Computed values

P63/mmc Sr(0001) on Fm-3m KCl(100) was studied in r²SCAN+rVV10 (remark: this method failed a lab check: work of separation), where its work of interfacial separation equals 0.179 J m⁻².

Within r²SCAN, Ce4O4S3 (Pbam) (at 600 K) is found to have a size of cubic forces relative to harmonic forces in per cent for classical thermal motion of 21, a four-phonon scattering as a percentage of all scattering of heat-carrying phonons of 9 and a wave-like tunneling share of κ_L in percent of 27.

MoCoP2 (P6_3/mmc) was studied in r²SCAN, where its Eliashberg coupling constant λ equals 0.48, its proportion of the total e-ph coupling strength λ carried by the three lowest-lying branches equals 43 %, its superconducting transition temperature equals 1.3 K, its T_c (anisotropic) equals 1.5 K, its critical temperature T_c estimated with McMillan's equation equals 1.5 K and its superconducting transition temperature from the Allen–Dynes formula equals 1.5 K.

Within r²SCAN+U+rVV10, Cu3Mg(OH)6Cl2 (P-3m1) is found to have a calculated bandgap energy of 2.10 eV.

Within r²SCAN+rVV10, YTeO3(NO3) (Cmce) is found to have a bulk modulus K of 40 GPa.

HfRu deposited on F-terminated diamond(110) was studied in r²SCAN with HSE06 band edges (remark: this method failed its lab check), where its n-type barrier height equals 3.04 eV and its p-type barrier height equals 2.26 eV.

Within G0W0@r²SCAN (with r²SCAN's spin-orbit coupling added), Li6Zr2O7 (C2/c) is found to have a calculated E_g^dir (G0W0+SOC) of 6.70 eV and a calculated energy of the minimum direct gap above E_g in G₀W₀ with SO coupling of 0.04 eV.

Na4GeO4 (P-1) was studied in r²SCAN, where its electron Fröhlich coupling constant equals 2.51, its electron polaron binding energy E_p equals 137 meV, its effective mass of the electron polaron equals 0.70 m₀ and its mean polar LO phonon energy equals 53 meV.

Within r²SCAN, SrMgSi2 (Pnma) (remark: metallic, and in good metals electrons carry most of the heat) is found to have a B/G of 1.26, a v_l of 6.17 km/s, a speed of sound (transverse waves) of 3.84 km/s, an average acoustic velocity of 4.23 km/s, a Debye temperature θ_D of 444 K and a minimal lattice thermal conductivity (k_min) of 0.96 W/(m K).

Antimony-121 Mössbauer spectra of Ti10VSb5 (I422) was studied in r²SCAN, where its average isomer shift relative to InSb equals 2.31 mm/s.

Within r²SCAN+U, MnAl2GeO6 (R3) is found to have a bulk modulus K of 222 GPa.

C2H3HgClN (P2_1/m) was studied in r²SCAN+D3(BJ) (remark: without LO-TO splitting), where its highest-frequency Γ mode without LO–TO splitting equals 3129 cm-1.